First-principles data

| Crystal | Space group | System | Theory | z component of the instantaneous local moment in frontier-band DMFT [μ_B] |
|---|---|---|---|---|
| monoclinic O2 V1 | No. 14 | u: 3.6, j: 0.47, bands: r2scan, kelvin: 600 | r2SCAN+DMFT on the frontier bands at 600 K with U = 3.6 eV and J = 0.47 eV | 1 |